Task: estimate the DFT (PBEsol) result for Nb₂Co₂Al (space group Immm).
Answer: unit cell volume (Z = 2) 140.3 Å³

Q: What does HISS give for wolframite-type ScNbO₄?
A: The volume of the conventional unit cell (Z = 2) is 137.4 Å³.

Q: What does DFT-LDA give for Cd₂SSe (space group P4/mmm)?
A: The conventional cell volume is 81.68 Å³ and the number of formula units Z is 1.

Q: What does r²SCAN+U give for Sr₂MnFeO₆ (space group P6₃/mmc)?
A: The volume of the unit cell (Z = 4) is 462.0 Å³ and the volume per atom is 11.55 Å³.

Task: estimate the DFT-LDA result for NaBaCdSb (space group F4̄3m).
Answer: unit cell volume 480.1 Å³ and number of atoms in the cell 16

Task: estimate the DFT (PBEsol) result for Cd₇Sn (space group P4/mmm).
Answer: unit-cell volume 174.1 Å³ and number of formula units Z 1

Q: What does MACE-MPA-0+D3(BJ) (machine-learned potential) give for As₂Se₃ (space group P2₁/c)?
A: The unit cell volume (Z = 4) is 512.5 Å³.

Q: What does DFT (PBEsol) give for Y₄SiSe₃ (space group I4/mmm)?
A: The unit cell volume is 373.3 Å³, the number of atoms in the cell is 16 and the volume per atom is 23.33 Å³.

Task: estimate the TM result for PtPdSi (space group F4̄3m).
Answer: volume of the conventional unit cell 182.0 Å³ and number of formula units Z 4

Q: What does r2SCAN meta-GGA give for V₄AuGeC₂ (space group P6̄m2)?
A: The volume of the unit cell (Z = 1) is 96.64 Å³.

Task: estimate the r²SCAN+rVV10 result for Ge₃₁MoAsTe₇Se₂₄ (space group Cm).
Answer: unit cell volume 3057 Å³ and number of atoms in the cell 128

Q: What does PET-OMat-S (machine-learned potential) give for Ba₄RhP (space group P1̄)?
A: The unit-cell volume (6 atoms) is 296.0 Å³ and the volume per atom is 49.33 Å³.

Q: What does LAK give for Ta₂Si (space group I4/mmm)?
A: The unit-cell volume is 101.5 Å³ and the number of formula units Z is 2.

Task: estimate the PET-OMat-S (machine-learned potential) result for Al₅Ga₃P₄As₄ (space group P1).
Answer: cell volume (16 atoms) 285.4 Å³

Q: What does rev-vdW-DF2 give for AlGaIn6N6As2 (space group Cm)?
A: The unit cell volume is 546.7 Å³, the number of formula units Z is 2 and the volume per atom is 17.09 Å³.

Task: estimate the SevenNet-0 (machine-learned potential) result for GeHfO4 (space group P-6m2).
Answer: cell volume (12 atoms) 307.6 Å³ and volume per atom 25.64 Å³

Task: estimate the PET-OMat-S (machine-learned potential) result for Fe₄CoPd₅ (space group P4/mmm).
Answer: unit cell volume 136.9 Å³, number of formula units Z 1 and volume per atom 13.69 Å³

Task: estimate the r²SCAN+rVV10 result for InSbTe₃ (space group R3m).
Answer: conventional cell volume (hexagonal axes, Z = 3) 481.8 Å³ and volume per atom 32.12 Å³

Q: What does DFT-LDA give for TmPO₄ (space group I4₁/amd)?
A: The unit cell volume is 265.7 Å³ and the number of formula units Z is 4.

Q: What does WC give for HfTiVN₃ (space group P3m1)?
A: The cell volume V is 59.19 Å³ and the number of formula units Z is 1.

Task: estimate the PET-OMAD-S (machine-learned potential) result for ordered Si₀.₂₅Ge₀.₇₅O₂ (space group Immm).
Answer: volume of the unit cell (24 atoms) 216.4 Å³

Q: What does SCAN+rVV10 give for CoGe₂ (space group Fm3̄m)?
A: The volume of the unit cell is 171.6 Å³, the number of atoms in the cell is 12 and the volume per atom is 14.30 Å³.

Task: estimate the DFT (PBEsol) result for TaAlN (space group P4/nmm).
Answer: unit-cell volume (6 atoms) 77.96 Å³

Q: What does r2SCAN meta-GGA give for LiCa₃Zn(PO₄)₃ (space group Cc)?
A: The unit cell volume (80 atoms) is 960.8 Å³ and the volume per atom is 12.01 Å³.